Crystal & Space group & Case & Method & Remark & Calculated band gap E_g [eV] & expt. \\
\hline
intermetallic MgHfCo2 & Fm-3m & - & r²SCAN+SOC & - & 0.00 & - \\
Zr4N2O5 & I4cm & - & HSE06 & - & 3.62 & - \\
perovskite GaHoO3 & - & - & HSE06 & 4f levels left out & 5.81 & - \\
CuAu-type RhMn & - & - & HSE12 & - & 0.00 & - \\
nickel cobalt iridium selenide (NiCo2IrSe8) & P2/m & - & HSE06 & - & 0.00 & - \\
dysprosium cadmium sulfide (Dy2CdS4) & Fd-3m & - & HSE06 & 4f levels left out & 2.02 & band gap = 2.5 eV (spinel) \\
calcium lead telluride (CaPb3Te4) & R-3m & - & HSE06 & - & 1.44 & - \\
beryllium cadmium sulfide (BeCd3S4) & P-43m & ε_biax = +1% in the (001) plane, all other strains zero & HSE06 & - & 2.70 & - \\